DFT results

| formula | space group | case | theory | remark | result |
|---|---|---|---|---|---|
| CaTl | No. 166 | - | PBEsol | - | elastic constant C33 81.03 GPa; elastic constant C44 18.36 GPa; Poisson's ratio (Hill average) 0.260; longitudinal speed of sound in a polycrystal 2.996 km/s; transverse speed of sound in a polycrystal 1.706 km/s; elastic Debye temperature 186.4 K |
| MgZnTe2 | No. 160 | - | PBEsol | - | elastic constant C33 75.98 GPa; elastic constant C44 13.03 GPa; Poisson's ratio (Hill average) 0.330; longitudinal speed of sound in a polycrystal 3.690 km/s; transverse speed of sound in a polycrystal 1.857 km/s; elastic Debye temperature 198.2 K |
| CaCN2 | R-3m | - | LDA | - | elastic constant C33 234.1 GPa; elastic constant C44 3.20 GPa; Poisson's ratio (Hill average) 0.407 |
| HfTaNb2N4 | No. 187 | - | r²SCAN | - | elastic constant C33 655.2 GPa; elastic constant C44 176.7 GPa; Poisson's ratio (Hill average) 0.242; longitudinal speed of sound in a polycrystal 7.161 km/s; transverse speed of sound in a polycrystal 4.176 km/s; elastic Debye temperature 623.0 K |
| BeZnSeTe | No. 160 | ε_[0001] = +2%, uniaxial | PBEsol | - | elastic constant C33 123.0 GPa; elastic constant C44 29.06 GPa; energy relative to the unstrained cell 2.888 meV/atom; uniaxial stress, positive in tension 2.251 GPa; Poisson's ratio (Hill average) 0.261; longitudinal speed of sound in a polycrystal 4.513 km/s |
| NbTa2C3 | No. 139 | - | r²SCAN | - | elastic constant C33 731.8 GPa; elastic constant C44 191.3 GPa; Drude plasma energy (mean over directions) 7.087 eV; Drude plasma energy (in the basal plane) 8.120 eV; Drude plasma energy (along c) 4.340 eV; resistivity times mean free path, ρλ (mean over directions) 8.895 10⁻¹⁶ Ω m² |
| rutile HfO2 | - | - | PBEsol | doubtful | elastic constant C33 491.3 GPa |
| Ti2VCN2 | No. 139 | - | PBEsol | - | elastic constant C33 590.7 GPa; elastic constant C44 176.0 GPa; Drude plasma energy (mean over directions) 5.743 eV; Drude plasma energy (in the basal plane) 6.719 eV; Drude plasma energy (along c) 2.942 eV; resistivity times mean free path, ρλ (mean over directions) 8.368 10⁻¹⁶ Ω m² |
| LaSi2Ge2 | No. 164 | - | PBEsol | - | elastic constant C33 112.1 GPa; elastic constant C44 63.27 GPa; Drude plasma energy (mean over directions) 5.505 eV; Drude plasma energy (in the basal plane) 5.765 eV; Drude plasma energy (along c) 4.945 eV; resistivity times mean free path, ρλ (mean over directions) 11.49 10⁻¹⁶ Ω m² |
| Al3N2P | P3m1 | - | PBE | - | elastic constant C33 303.7 GPa; elastic constant C44 54.16 GPa; Poisson's ratio (Hill average) 0.291; Vickers hardness (empirical estimate) 9.125 GPa |
| W4Nb | R-3m | - | PBEsol | - | elastic constant C33 459.0 GPa; elastic constant C44 146.0 GPa; Drude plasma energy (mean over directions) 7.236 eV; Drude plasma energy (in the basal plane) 7.179 eV; Drude plasma energy (along c) 7.348 eV; resistivity times mean free path, ρλ (mean over directions) 8.895 10⁻¹⁶ Ω m² |
| TiMoC | No. 119 | - | PBEsol | - | elastic constant C33 275.5 GPa; elastic constant C44 93.89 GPa; Drude plasma energy (mean over directions) 3.153 eV; Drude plasma energy (in the basal plane) 3.235 eV; Drude plasma energy (along c) 2.980 eV; resistivity times mean free path, ρλ (mean over directions) 14.77 10⁻¹⁶ Ω m² |
| Hf2TaC2N | P-3m1 | - | r²SCAN | - | elastic constant C33 522.0 GPa; elastic constant C44 219.8 GPa; Drude plasma energy (mean over directions) 5.586 eV; Drude plasma energy (in the basal plane) 6.214 eV; Drude plasma energy (along c) 4.050 eV; resistivity times mean free path, ρλ (mean over directions) 13.30 10⁻¹⁶ Ω m² |
| NbWSi4 | P4/mmm | - | PBEsol | - | elastic constant C33 478.1 GPa; elastic constant C44 207.5 GPa; Drude plasma energy (mean over directions) 3.742 eV; Drude plasma energy (in the basal plane) 4.288 eV; resistivity times mean free path, ρλ (mean over directions) 21.98 10⁻¹⁶ Ω m²; resistivity times mean free path, ρλ (in the basal plane) 16.89 10⁻¹⁶ Ω m² |
| Ta2TiCN2 | No. 187 | - | PBEsol | - | elastic constant C33 811.0 GPa; elastic constant C44 135.4 GPa; Drude plasma energy (mean over directions) 4.495 eV; Drude plasma energy (in the basal plane) 4.917 eV; Drude plasma energy (along c) 3.500 eV; resistivity times mean free path, ρλ (mean over directions) 8.829 10⁻¹⁶ Ω m² |
| BaAlGeH | No. 156 | biaxially strained by +1% in the (0001) plane | PBEsol | - | elastic constant C33 59.56 GPa; elastic constant C44 42.96 GPa; energy relative to the unstrained cell 1.653 meV/atom; mean in-plane stress, positive in tension 1.323 GPa; Poisson's ratio (Hill average) 0.177; longitudinal speed of sound in a polycrystal 4.590 km/s |